Simulation summary

[r²SCAN+rVV10] strontium platinum oxide (Sr4PtO6) (R-3c, rhombohedral): crystal density = 6.60 g/cc, energy above the convex hull of competing phases = -83 meV/atom, E_coh per atom = 5.37 eV atom⁻¹
[r²SCAN shifted to the HSE06 gap] cesium neptunium niobium oxide (Cs2NpNb3O12) (R-3m, rhombohedral): calculated energy difference ΔE (absorption onset minus band gap) = 0.88 eV, direct optical absorption onset E_onset at 10 μm⁻¹ = 3.81 eV, α at 589 nm (direct transitions only) = 0.00 per μm, ideal solar conversion efficiency of a 0.5 micron thick PV cell without phonon-assisted absorption = 1.6 %
[r²SCAN+DMFT at 600 K with a fixed double counting, paramagnetic] Fe8Al (R-3), double counting: fixed, bands: r2scan, kelvin: 600: paramagnetic DMFT band gap = 0.0 eV, largest long-lived local moment of the paramagnet along a single axis from dynamical mean-field theory = 1.71 μB, highest DMFT-calculated instantaneous local moment along the quantization axis = 2.30 μB
[vdW-DF-cx] Sr4SbAsBr2 (P2_1/m, monoclinic): calculated bandgap = 1.19 eV
[r2SCAN meta-GGA] ErAc2ScO6 (P21/c) (remark: 4f levels left out): E_hull = 10 meV/atom, crystal density = 8.57 g/cc, ΔHf (incl. SOC) = -3.789 eV atom⁻¹
[r2SCAN meta-GGA] cesium copper selenide (Cs3Cu8Se6) (C2/m, monoclinic): interband ε2 at 0.5 eV = 2.6, interband ε2 at 0.75 eV = 1.4, interband ε2 at 1 eV = 0.99, interband ε2 at 1.25 eV = 0.63, interband ε2 at 1.5 eV = 1.4, interband ε2 at 2 eV = 2.6
[r²SCAN+rVV10] CuAl3As2Se2(001) (P-4m2, tetragonal) (remark: may be polar): surface formation energy = 1.27 J m⁻²
[r2SCAN meta-GGA] zinc indium gallium sulfide (ZnInGaS4) (I-4, tetragonal): calculated bandgap = 2.46 eV
[r²SCAN+rVV10] cesium hafnium chloride (Cs2HfCl8) (C2/m, monoclinic): average QTAIM atomic volume of Cs = 38.7 Å³, average QTAIM atomic volume of Hf = 11.4 Å³, average QTAIM atomic volume of Cl = 31.9 Å³
[r2SCAN meta-GGA] Sc4CSb2 (I4/mmm, tetragonal): magnetic moment per atom = 0.17 Bohr magnetons per atom
[r2SCAN meta-GGA] thulium aluminum silicide (Tm2AlSi2) (Immm, orthorhombic): electric field gradient Vzz at Al = -1.69 ×10²¹ V/m², (Vxx − Vyy)/Vzz at the Al site = 0.48, absolute value of eQV_zz/h at the aluminum nucleus = 6.00 MHz, highest NQR transition frequency for Al = 1.73 MHz, electric field gradient Vzz at Si = 3.29 ×10²¹ V/m², (Vxx − Vyy)/Vzz at the Si site = 0.79
[HSE06 hybrid DFT] yttrium selenide (Y2Se3) (Fddd, orthorhombic), substitutional Zr on the Y site (Zr_Y), site 16g at 0.12 0.12 0.04 (remark: further charges may be stable): ε(+/0) − Ev = 1.90 eV, donor ionization energy (+/0) = 0.17 eV
[r2SCAN meta-GGA] Cu3RhF8 (C222) (remark: has imaginary modes; may be too low, without LO-TO splitting): maximum phonon wavenumber = 551 cm⁻¹
[HSE06 hybrid DFT] tin germanide (Sn2Ge3) (Imm2, orthorhombic): formation energy per atom = 0.06 eV atom⁻¹
[r2SCAN meta-GGA] bismuth magnesium oxide (BiMgO3) (R3, rhombohedral), at 600 K: ω at 50% κph accumulation = 41 cm⁻¹, ω at 90% κph accumulation = 183 cm⁻¹
[HSE06+SOC] Sr2Zn2Sb2O (P6_3/mmc, hexagonal), holes in the valence band: Seebeck coefficient S at T = 600 K and doping concentration 1e+18 cm⁻³ = 414 μV/K, Seebeck coefficient S at T = 600 K and doping concentration 1e+19 cm⁻³ = 227 μV/K, Seebeck coefficient S at T = 600 K and doping concentration 1e+20 cm⁻³ = 89 μV/K